Calculated properties

| Compound | Space group | Case | Functional | Result |
|---|---|---|---|---|
| Cs4CaMg3F12 (cesium calcium magnesium fluoride) | R-3m | negative charge carriers (e⁻) | HSE06 with spin–orbit coupling | thermoelectric power (TEP) at 300 K with doping of 1e+18 per cubic centimetre -390 uV/K; thermoelectric power (TEP) at 300 K with doping of 1e+19 per cubic centimetre -201 uV/K; thermoelectric power (TEP) at 300 K with doping of 1e+20 per cubic centimetre -62 uV/K |
| ordered In0.5Ga0.5N | P3m1 | under uniaxial strain of -3% in the [0001] direction, other dimensions fixed | r2SCAN-L | energy relative to the unstrained structure 11.66 meV/atom; σ_uniaxial (tensile > 0) -9.402 GPa |
| Y5Ir2 intermetallic | - | (001) surface slab, thickness ~7 Å, Ru replacing the outermost Ir atoms | HSE06 | N(E) within ~0.2 eV of E_F 0.608 states/eV per atom |
| Gd2ZnO4 | C2/m | - | r2SCAN | elastic modulus c46 -14.3 GPa |
| TaSb3O8 | Pc | - | r2SCAN | elastic modulus c46 -0.1 GPa |
| Ba4GaI3 (barium gallium iodide) | P2/c | - | r2SCAN+rVV10 | net magnetic moment μ 0.03 μB/atom |
| Ba2Pd3InSn4 intermetallic | P-4m2 | - | r2SCAN | DOS(E_F) 0.42 per eV per atom |
| Rh2S3 | Pbcn | holes | HSE06 with spin–orbit coupling | thermoelectric power (TEP) at 600 K with doping of 1e+18 per cubic centimetre 547 uV/K; thermoelectric power (TEP) at 600 K with doping of 1e+19 per cubic centimetre 352 uV/K; thermoelectric power (TEP) at 600 K with doping of 1e+20 per cubic centimetre 183 uV/K; thermoelectric power (TEP) at 600 K with doping of 1e+21 per cubic centimetre 105 uV/K |